Computed values

Compound & Symmetry & Functional & Result \\
\hline
YPdAg₂ & Cmcm & r2SCAN & energy above hull 60 meV/atom; cohesive energy 3.92 eV/atom; states at Fermi level 0.38 per eV per atom; unenhanced Sommerfeld coefficient 3.56 mJ/(mol K²); density 8.53 g/cm³ \\
TbFeGe₂ & P2₁/m & r2SCAN & energy above hull 88 meV/atom; states at Fermi level 0.48 per eV per atom; unenhanced Sommerfeld coefficient 4.52 mJ/(mol K²); density 8.18 g/cm³; net moment without 4f moments 0.00 μB per formula unit \\
LiV5Cl12 & C2/m & r2SCAN+U+rVV10 & energy above hull 1 meV/atom; states at Fermi level 0.36 per eV per atom; unenhanced Sommerfeld coefficient 15.1 mJ/(mol K²); density 2.97 g/cm³ \\
HfZr₂Ga & P4/mmm & r2SCAN & energy above hull 83 meV/atom; cohesive energy 5.46 eV/atom; states at Fermi level 0.70 per eV per atom; unenhanced Sommerfeld coefficient 6.56 mJ/(mol K²); density 8.82 g/cm³; formation energy with spin-orbit coupling -0.314 eV/atom \\
TiIrZn₃ & P2₁/m & r2SCAN & energy above hull 70 meV/atom; cohesive energy 3.61 eV/atom; states at Fermi level 0.34 per eV per atom; unenhanced Sommerfeld coefficient 4.00 mJ/(mol K²); density 9.68 g/cm³; formation energy with spin-orbit coupling -0.365 eV/atom \\
NiPtF₂ & R3̄m & r2SCAN+rVV10 & energy above hull 527 meV/atom; cohesive energy 4.38 eV/atom; states at Fermi level 0.33 per eV per atom; unenhanced Sommerfeld coefficient 3.08 mJ/(mol K²); density 8.55 g/cm³; formation energy with spin-orbit coupling -1.184 eV/atom \\
NiCo₃Te₈ & R3̄m & r2SCAN+rVV10 & energy above hull 34 meV/atom; cohesive energy 3.50 eV/atom; states at Fermi level 0.40 per eV per atom; unenhanced Sommerfeld coefficient 11.3 mJ/(mol K²); density 7.37 g/cm³; formation energy with spin-orbit coupling -0.174 eV/atom \\
FePd₉Ag₂ & P4/mmm & r2SCAN & energy above hull 24 meV/atom; cohesive energy 4.02 eV/atom; states at Fermi level 0.84 per eV per atom; unenhanced Sommerfeld coefficient 23.6 mJ/(mol K²); density 11.26 g/cm³ \\
MgAu6Sb & P4/mmm & r2SCAN & energy above hull 82 meV/atom; cohesive energy 3.24 eV/atom; states at Fermi level 0.34 per eV per atom; unenhanced Sommerfeld coefficient 6.40 mJ/(mol K²); density 14.92 g/cm³; formation energy with spin-orbit coupling -0.135 eV/atom \\
LaMg₂Pd₄Zn & R3̄m & r2SCAN & energy above hull 92 meV/atom; cohesive energy 3.81 eV/atom; states at Fermi level 0.53 per eV per atom; unenhanced Sommerfeld coefficient 10.00 mJ/(mol K²); density 7.68 g/cm³ \\
Sr₂Au₅Ge & I4mm & r2SCAN & energy above hull 99 meV/atom; cohesive energy 3.62 eV/atom; states at Fermi level 0.26 per eV per atom; unenhanced Sommerfeld coefficient 4.88 mJ/(mol K²); density 10.06 g/cm³; formation energy with spin-orbit coupling -0.541 eV/atom \\
CaRh₃Ge₆ & Cmcm & r2SCAN & energy above hull 113 meV/atom; cohesive energy 4.60 eV/atom; states at Fermi level 0.32 per eV per atom; unenhanced Sommerfeld coefficient 7.5 mJ/(mol K²); density 7.17 g/cm³ \\